Simulation summary

* PdGa2Br4Cl4 [C2/m]: r²SCAN+rVV10 shifted to the HSE06 gap refractive index n (λ → ∞) 1.91, electronic dielectric constant 3.65, real refractive index (589 nm) 1.98, birefringence in the long-wavelength limit 0.253, 589 nm birefringence 0.311, νd 17
* tetragonal caesium superoxide [I4/mmm]: LDA lattice constant a 4.203 angstrom, lattice parameter c 6.989 angstrom; vs experiment: a = 6.25 Å (C11, CaC2 type, face-centred tetragonal cell)
* normal spinel magnesium aluminium oxide: LAK effective isotropic shear modulus μ 111 GPa, isotropic Young's modulus 282 GPa, ν (polycrystalline) 0.268, elastic stiffness constant C11 290 GPa, elastic stiffness constant C12 159 GPa, elastic stiffness constant C13 159 GPa; vs experiment: shear modulus = 112 GPa (ceramic, 298 K, dense, grain size 10 um), Young's modulus = 275 GPa (spinel, polycrystal, 293 K), Poisson's ratio = 0.27 (spinel, 293 K), C11 = 292.2 GPa (spinel, single crystal), C12 = 155 GPa (single crystal)
* silver rhodium fluoride (AgRhF4) [C2/c]: r2SCAN ωLO,max 582 cm-1
* hafnium zirconium tin sulfide (HfZrSnS6) [R-3], at the lattice parameters of HfTiSnS6: HSE06 computed Eg 1.31 eV
* Be2AlPN4 [Pnma]: r2SCAN net magnetic moment μ 0.00 μ_B/atom
* Fm-3m Li2O(111) on I-4m2 KGa3(110): r²SCAN+rVV10 with HSE06 band edges barrier height for holes going from the film to the substrate -3.11 eV, barrier height for electrons going from the substrate to the film 3.04 eV
* MgGaAsS [R3m]: r²SCAN+rVV10 mass per unit volume 3.67 g/cm3, energy relative to competing phases 110 meV/atom, E_coh 3.71 eV/atom
* Hf6O11(CO3) [P-1]: PBEsol V/N 11.4 Å³/atom
* CuScGaPN4 [I-4]: r2SCAN compression modulus 187 GPa
* ZnTe (110) (F-43m) grown on NaI (100) (Fm-3m): r²SCAN+rVV10 W_sep 0.15 J/m^2, minimum distance across the interface d_min 3.03 angstrom, interface dipole (ID) 0.50 eV
* Th-Pb compound Th7Pb [Fm-3m]: r2SCAN reflectivity (450 nm) 72 %, reflectivity (550 nm) 73 %, reflectivity (633 nm) 73 %, reflectivity (650 nm) 74 %
* lutetium gold antimonide (Lu3Au3Sb4) [I-43d], T = 300 K: r2SCAN frequency ω at which the normalized cumulative κL of 100 nm grains reaches 50% 30 cm-1, frequency ω at which the normalized cumulative κL of 100 nm grains reaches 90% 93 cm-1
* hafnium niobium silicide (Hf2NbSi2) [P4/mbm], (100)-oriented surface, a half-occupied layer of Nb termination above Si: r2SCAN Nb surface-atom displacement along the outward normal, referenced to the slab center -0.19 angstrom
* Pb2Ti4O9F2 [C2/m]: r²SCAN+U mass per unit volume 6.16 g/cm3, energy relative to competing phases -2 meV/atom
* francium titanium sulfide (Fr2TiS3) [Cmcm]: r²SCAN+rVV10 energy above the hull (EAH) 0.0 meV/atom, mass per unit volume 5.12 g/cm3, energy of formation including the spin-orbit interaction -1.613 eV/atom